We ran r2SCAN on AgPS (Pnma, no. 62) ((001)-plane biaxial strain: +2.4%, cell clamped out of plane) (remark: without LO-TO splitting) and found that its highest zone-center phonon is 506 cm⁻¹. We ran r2SCAN on Pd2AuBi2 intermetallic (P4/mbm, no. 127) and found that its mean Bader charge (Pd) is -0.35 e, its mean Bader charge (Au) is -0.38 e and its mean Bader charge (Bi) is 0.54 e. We ran r2SCAN and r2SCAN+rVV10 on zirconium titanium sulfide (ZrTiS6) (Pm, no. 6) (remark: signs depend on the cell's orientation) and found that its electrons' part of the Pockels coefficient (r42) is -1.29 pm/V, its electrons' part of the Pockels coefficient (r33) is 1.99 pm/V, its electrons' part of the Pockels coefficient (r51) is -1.10 pm/V, its electrons' part of the Pockels coefficient (r13) is -0.77 pm/V, its electrons' part of the Pockels coefficient (r23) is -0.73 pm/V and its electrons' part of the Pockels coefficient (r62) is 0.05 pm/V. We ran phonons alone in r2SCAN, at 300 K on vanadium boride (V3B4) (P42/nmc, no. 137) and found that its mean free path of electrons at 300 K in r2SCAN is 10.7 nm. When Na4La3AcSe8 (R-3m) is calculated with r2SCAN+rVV10, the electrons per atom (filled shells, La 5d) is 1.8, the electrons per atom (filled shells, La 4f) is 0.2, the band centre from the valence band top (filled shells, La 4f) is -0.70 eV, the electrons per atom (filled shells, Ac 6d) is 1.9, the electrons per atom (filled shells, Ac 5f) is 0.5 and the band centre from the valence band top (filled shells, Ac 5f) is -1.94 eV. We ran HSE06 on a random alloy of Ni0.25Cu0.75WO4 (P2/c) (remark: The cell didn't keep the structure that is given, since it was strained by 5%, so its values are those of a distorted form) and found that its calculated band gap is 3.1 eV. We ran r2SCAN on MgZr2Ni (P4mm) and found that its resistivity times mean free path along worst axis is 16.5 ×10⁻¹⁶ Ω m². When a-Ge–Sb–Te–Se (10 at.% Ge, 21 at.% Sb, 59 at.% Te and 10 at.% Se) is calculated with r2SCAN+rVV10 (remark: a learned potential made the glass; this method failed its lab check; its conductivities tend to be low), the Allen-Feldman thermal conductivity at 300 K is 0.150 W/(m K) and the thermal diffusivity at 300 K is 0.127 mm²/s. When a Ti_Hf center in a-LaHfO (atomic ratio La:Hf:O = 18.2:18.2:63.6) (site-averaged) is calculated with HSE06 (remark: this method missed its lab check; a learned potential made the glass; only 3 of 6 sites gave a value), the vertical level above valence band (charge -2 to -1) is 3.86 eV and the vertical level below conduction band (charge -2 to -1) is 1.52 eV. When calcium neptunium nitride (Ca4NpN4) (C2/m, no. 12) is calculated with HSE06, the calculated least direct gap is 1.15 eV. When CaMnGe2O6 (C2/c) is calculated with r2SCAN+U, the bulk modulus is 100 GPa. We ran r2SCAN with HSE06 band edges on a Co_Cd center in Cd2OSe (I-42d, no. 122) and found that its unpaired electrons (charge +1) is 4 and its unpaired electrons (charge 0) is 3. We ran r2SCAN with HSE06 band edges on an Al_Hf center in hafnium zirconium oxide (HfZrO4) (P-1, no. 2) and found that its zero phonon line (electron capture at charge 0) is 4.29 eV, its relaxation energy (electron capture at charge 0) is 1.21 eV, its mean phonon energy (electron capture at charge 0) is 53 meV, its lower bound on the Huang Rhys factor (electron capture at charge 0) is 23.0 and its classical barrier to nonradiative capture (electron capture at charge 0) is 1.94 eV. We ran r2SCAN+U on CaMg14FeO16 (P4/mmm) and found that its energy above hull is 43 meV/atom and its density is 3.71 g/cm³. We ran r2SCAN on Sm2O2Se (P-3m1) and found that its static dielectric constant is 14. When barium calcium mercury fluoride (BaCaHg2F8) (I-4m2, no. 119) is calculated with r2SCAN, the electrons per atom (filled shells, Ba 5p) is 5.9, the band centre from the valence band top (filled shells, Ba 5p) is -8.51 eV, the electrons per atom (filled shells, Hg 5d) is 9.9, the band centre from the valence band top (filled shells, Hg 5d) is -3.36 eV, the electrons per atom (filled shells, F 2p) is 5.8 and the band centre from the valence band top (filled shells, F 2p) is -1.68 eV. When a (11-20)-oriented surface of RhS2Te (R-3m, no. 166) (10.6 Å thick film) is calculated with r2SCAN, the density of states within about 0.2 eV of the Fermi level is 0.362 states/eV per atom. We ran vdW-DF2 on a (100)-oriented surface of tantalum niobium carbide (TaNb3C2) (Pmn21, no. 31) (9.2 Å thick film) and found that its work function is 4.0 eV. When a H_i center in Be4PoTe3 (Pmn21, no. 31) is calculated with r2SCAN, against HSE06's band edges, the defect's donor level, below the conduction-band bottom is 2.12 eV, the defect's acceptor level, above the valence-band top is 0.55 eV, the defect's deepest level, from the nearer band edge is 0.55 eV and the formation energy of interstitial H⁺ at the valence-band top is 1.60 eV. When strontium iridium oxide (Sr3IrO6) (R-3, no. 148) is calculated with r2SCAN, the magnetic moment is 0.0 μB per atom. We ran HSE06+D3 on rocksalt EuSe and found that its bulk modulus is 49 GPa. Experimentally, it has a bulk modulus of 48 GPa (cubic). We ran r2SCAN+rVV10 on cesium plutonium chloride (Cs4PuCl7) (C2/m, no. 12) and found that its volume is 39 Å³ per atom. When palladium aluminum antimonide (PdAlSb) (F-43m, no. 216) is calculated with SevenNet-l3i5 (machine-learned potential), the bulk modulus is 91 GPa. We ran r2SCAN on TaRh6Pt2 intermetallic (C2/m, no. 12) and found that its mean Bader charge (Ta) is 1.69 e, its mean Bader charge (Rh) is -0.10 e and its mean Bader charge (Pt) is -0.56 e. We ran r2SCAN+rVV10 shifted to the HSE06 gap on Cs3La2NpTe6 (C2/m) and found that its refractive index at long wavelengths is 2.36, its electronic permittivity is 5.58, its refractive index at 589 nm is 2.61, its birefringence at long wavelengths is 0.149, its birefringence at 589 nm is 0.313 and its onset of direct absorption at 1 per μm is 2.27 eV. When CP2Ti4 (Pbam, no. 55) is calculated with r2SCAN, the nearest neighbours (Ti–C) is 2.03 Å and the nearest neighbours (Ti–P) is 2.45 Å. We ran r2SCAN on TlIO3 (R3m) (remark: signs depend on the cell's orientation) and found that its piezoelectric stress coefficient (e15) is 1.18 C/m², its piezoelectric stress coefficient (e22) is 0.39 C/m², its piezoelectric stress coefficient (e31) is 0.59 C/m² and its piezoelectric stress coefficient (e33) is 1.54 C/m². We ran r2SCAN+rVV10 on C7H7NO4S (P21/c, no. 14) and found that its field gradient Vzz (N) is -2.37 ×10²¹ V/m², its field gradient's asymmetry (N) is 0.07, its quadrupole coupling size (N) is 1.17 MHz, its highest NQR line (N) is 0.900 MHz, its field gradient Vzz (S) is -1.73 ×10²¹ V/m² and its field gradient's asymmetry (S) is 0.43. We ran r2SCAN on silver cobalt selenide (AgCo4Se8) (F-43m, no. 216) and found that its volume is 20 Å³ per atom. We ran r2SCAN on Sc8P3Te3Se (R-3m) and found that its resistivity times mean free path along worst axis is 75.3 ×10⁻¹⁶ Ω m². We ran r2SCAN on La6Zn23Ge (Fm-3m) and found that its formation energy is -0.3 eV per atom. When NbMnSi (P4/nmm) is calculated with r2SCAN, the resistivity times mean free path along worst axis is 15.1 ×10⁻¹⁶ Ω m² and the spin polarisation of current is 14 %.